| Compound | Space group | Method | Remark | Result |
|---|---|---|---|---|
| CuAl2Si | P63/mmc | SevenNet-l3i5 (machine-learned potential) | doubtful: it relaxed to a cell whose proportions differ from the given one's by over 8% | softest optical mode frequency at q = 0 (negative if unstable) -110.5 1/cm |
| La2CoGeO6 | P21/c | r2SCAN+U | - | per-axis rms displacement of La atoms from equilibrium at 298 K 0.071 angstrom; per-axis rms displacement of Co atoms from equilibrium at 298 K 0.065 angstrom; per-axis rms displacement of Ge atoms from equilibrium at 298 K 0.056 angstrom; per-axis rms displacement of O atoms from equilibrium at 298 K 0.083 angstrom |